Compound	Method	Remark	Electron barrier from the first layer into the second [eV]	Hole barrier from the first layer into the second [eV]	Calculated first layer's gap [eV]	Calculated second layer's gap [eV]
Ge/Si₀.₃₇₅Ge₀.₆₂₅ heterojunction, coherently strained to (001)-oriented Si₀.₃₁₂₅Ge₀.₆₈₇₅	HSE06+SOC	-	-0.157	0.363	0.699	0.906
In0.5625Ga0.4375As/In0.4375Al0.375Ga0.1875As on InP(001)	HSE06+SOC	-	0.395	0.204	0.601	1.20
InSb/InAs0.1875Sb0.8125 on InSb(001)	HSE06+SOC	a layer has next to no gap	-0.225	0.018	0.077	-0.130
InAs₀.₂₅Sb₀.₇₅/In₀.₈₇₅Al₀.₁₂₅As₀.₃₇₅Sb₀.₆₂₅ heterojunction, coherently strained to (001)-oriented InAs₀.₂₅Sb₀.₇₅	HSE06+SOC	a layer has next to no gap	0.074	0.030	-0.051	0.053